compound & space group & functional & remark & result & experiment \\
\hline
PrZn$_3$As$_3$ & P6$_3$/mmc, #194 & r²SCAN & 4f levels left out & distance to the convex hull 0.0 meV atom⁻¹; mass density 6.00 g/cc & - \\
AgHgI$_3$ & C2/m, #12 & r²SCAN+rVV10 & - & distance to the convex hull 28 meV atom⁻¹; cohesive energy 1.93 eV atom⁻¹; mass density 6.23 g/cc; DFT+SOC formation energy -0.273 eV atom⁻¹ & - \\
Na$_2$Ag$_2$PuSe$_4$ & C2/m, #12 & r²SCAN & - & distance to the convex hull 13 meV atom⁻¹; cohesive energy 3.43 eV atom⁻¹; mass density 6.24 g/cc; DFT+SOC formation energy -1.076 eV atom⁻¹ & - \\
C$_5$H$_6$Cl$_3$GeN & P2$_1$/c, #14 & r²SCAN+rVV10 & - & distance to the convex hull 141 meV atom⁻¹; cohesive energy 4.43 eV atom⁻¹; mass density 1.95 g/cc & - \\
C$_{16}$H$_{15}$NO$_5$ & P2$_1$, #4 & r²SCAN+rVV10 & - & distance to the convex hull 259 meV atom⁻¹; cohesive energy 5.03 eV atom⁻¹; mass density 1.47 g/cc & - \\
CsPb2PuO6 & R3 & r²SCAN & - & distance to the convex hull 107 meV atom⁻¹; cohesive energy 4.52 eV atom⁻¹; mass density 7.34 g/cc; DFT+SOC formation energy -1.861 eV atom⁻¹ & - \\
hafnium trisulphide & P2$_1$/m, #11 & r²SCAN+rVV10 & - & distance to the convex hull 0.0 meV atom⁻¹; cohesive energy 5.37 eV atom⁻¹; mass density 5.58 g/cc; DFT+SOC formation energy -1.389 eV atom⁻¹ & density 5.7 g/cm³ \\
NaLiPdO$_2$ & Imm2, #44 & r²SCAN & - & distance to the convex hull 57 meV atom⁻¹; cohesive energy 3.80 eV atom⁻¹; mass density 4.59 g/cc & - \\
chromium orthoniobate & C2/m, #12 & r²SCAN+U & - & distance to the convex hull 0.0 meV atom⁻¹; mass density 4.62 g/cc & - \\
K$_4$SrCl$_6$ & R$\bar{3}$c, #167 & r²SCAN+rVV10 & - & distance to the convex hull 45 meV atom⁻¹; cohesive energy 3.65 eV atom⁻¹; mass density 2.29 g/cc & - \\
Ag$_7$NbS$_6$ & P1, #1 & r²SCAN & - & distance to the convex hull 36 meV atom⁻¹; cohesive energy 3.50 eV atom⁻¹; mass density 5.81 g/cc & - \\
RbIn2NpCl6 & R3 & r²SCAN+U & - & distance to the convex hull 60 meV atom⁻¹; mass density 3.57 g/cc & - \\
Sr$_3$Fe$_3$SbSi$_2$O$_{14}$ & P321, #150 & r²SCAN+U & - & distance to the convex hull 0.0 meV atom⁻¹; mass density 4.45 g/cc; DFT+SOC formation energy -2.596 eV atom⁻¹ & - \\
GdPuH$_2$I$_4$ & P$\bar{6}$m2, #187 & r²SCAN+rVV10 & - & distance to the convex hull 0.0 meV atom⁻¹; cohesive energy 3.61 eV atom⁻¹; mass density 6.91 g/cc & - \\
dilanthanum triselenide & Pnma, #62 & r²SCAN+rVV10 & - & distance to the convex hull 0.0 meV atom⁻¹; cohesive energy 5.67 eV atom⁻¹; mass density 6.10 g/cc & La2Se3 (I-43d): cohesive energy 5.11 eV per atom (heats of formation); La2Se3 (cubic, I-43d): density 6.15 g/cm³ \\
MgCr$_2$Se$_4$ & Fd$\bar{3}$m, #227 & r²SCAN & - & distance to the convex hull 0.0 meV atom⁻¹; cohesive energy 3.72 eV atom⁻¹; mass density 4.79 g/cc & - \\